Calculated properties

Q: What does GGA-PBEsol give for WCo4Rh4 [Cm, No. 8]?
A: The volume of the conventional unit cell (18 atoms) is 222.7 Å³.

Task: estimate the r²SCAN result for Cu2ZrTe3 [C2/m, No. 12].
Answer: unit cell volume (Z = 4) 610.8 Å³ and volume per atom 25.45 Å³

Task: estimate the vdW-DF-cx result for WSSe [P-6m2, No. 187].
Answer: volume of the unit cell (Z = 2) 113.4 Å³

Task: estimate the r²SCAN result for FeGa [R-3m, No. 166].
Answer: volume of the conventional unit cell (hexagonal axes) 1036 Å³, number of atoms in the cell 78 and volume per atom 13.28 Å³

Q: What does LDA give for BaTiAg2Sb4 [P4mm]?
A: The cell volume is 193.3 Å³ and the number of formula units Z is 1.

Task: estimate the r²SCAN result for YPd3Au3 [R-3, No. 148].
Answer: unit-cell volume (hexagonal axes) 737.1 Å³ and number of atoms in the cell 42

Task: estimate the r²SCAN result for CaPd6In5 [Cmmm].
Answer: unit cell volume 431.3 Å³ and number of atoms in the cell 24

Task: estimate the r²SCAN result for InN [P63mc, No. 186].
Answer: unit cell volume 187.3 Å³ and number of formula units Z 6

Task: estimate the r²SCAN result for Pt2GeSb [Pmmn, No. 59].
Answer: unit cell volume (8 atoms) 152.2 Å³

Task: estimate the GGA-PBEsol result for Y8Fe [P-62m].
Answer: unit cell volume (9 atoms) 251.4 Å³

Q: What does PET-OMat-S (machine-learned potential) give for AuAl2S3I [Cm, No. 8]?
A: The volume of the unit cell is 345.1 Å³ and the number of atoms in the cell is 14.

Q: What does r²SCAN give for Zn3Mo2O9 [P21/m]?
A: The cell volume is 409.6 Å³ and the number of atoms in the cell is 28.

Task: estimate the r²SCAN result for Ba4SbNbS8 [C2/m, No. 12].
Answer: cell volume V 780.2 Å³, number of formula units Z 2 and volume per atom 27.86 Å³

Task: estimate the HSE06+D3 result for Zr3Pt2Se10 [C2/m, No. 12].
Answer: volume of the unit cell (Z = 2) 737.5 Å³

Task: estimate the MACE-MPA-0 (machine-learned potential) result for PdSe [P63/mmc, No. 194].
Answer: cell volume V (Z = 2) 76.53 Å³

Q: What does r²SCAN+rVV10 give for Ba19Ga9N9 [C2/m, No. 12]?
A: The cell volume V is 4185 Å³ and the number of formula units Z is 4.

Q: What does HSE give for Sr2AgP [R-3m]?
A: The unit cell volume (hexagonal axes, 12 atoms) is 406.5 Å³ and the volume per atom is 33.88 Å³.

Q: What does GFN1-xTB (tight binding) give for SiGe8C [Cm, No. 8]?
A: The cell volume is 436.7 Å³ and the number of atoms in the cell is 20.

Task: estimate the vdW-DF-cx result for Sc2In [P63/mmc, No. 194].
Answer: unit-cell volume 135.4 Å³ and number of atoms in the cell 6

Q: What does GGA-PBEsol give for Pd2PtHg2O8 [C2/m, No. 12]?
A: The unit cell volume (26 atoms) is 337.6 Å³.

Task: estimate the r²SCAN result for CsFeZnP2 [I-4m2, No. 119].
Answer: volume of the conventional unit cell 233.5 Å³ and number of formula units Z 2

Q: What does GGA-PBEsol give for NaLiSrSiO4 [I-4, No. 82]?
A: The volume of the conventional unit cell (16 atoms) is 189.7 Å³.

Q: What does PET-OMat-S (machine-learned potential) give for RbLiCuP [P21/m]?
A: The unit-cell volume (8 atoms) is 194.7 Å³.

Task: estimate the r²SCAN result for Mg3WN4 [Pmn21, No. 31].
Answer: conventional cell volume 205.4 Å³, number of atoms in the cell 16 and volume per atom 12.84 Å³

Task: estimate the r²SCAN result for ZrTi2Pt4Si4 [Imm2, No. 44].
Answer: unit cell volume 343.2 Å³ and number of formula units Z 2

Q: What does LDA give for MgLiCuZn [F-43m]?
A: The unit cell volume (Z = 4) is 225.9 Å³ and the volume per atom is 14.12 Å³.

Q: What does r²SCAN give for Cd2Bi [P6/mmm]?
A: The unit-cell volume (3 atoms) is 79.12 Å³.

Task: estimate the r²SCAN result for Cs2IrF6 [P-3m1, No. 164].
Answer: unit-cell volume (9 atoms) 168.2 Å³ and volume per atom 18.69 Å³

Q: What does r²SCAN give for CaMg3Cu2 [P6/mmm, No. 191]?
A: The unit cell volume is 124.7 Å³ and the number of formula units Z is 1.

Task: estimate the r²SCAN result for Y3Ni3BiSb2 [Imm2, No. 44].
Answer: unit cell volume (Z = 2) 387.7 Å³

Task: estimate the r²SCAN result for RuPdGa2 [Fm-3m].
Answer: cell volume V 222.0 Å³ and number of formula units Z 4

Task: estimate the GGA-PBEsol result for Ni4Al2Si5Ge [P1, No. 1].
Answer: volume of the unit cell 156.9 Å³ and number of formula units Z 1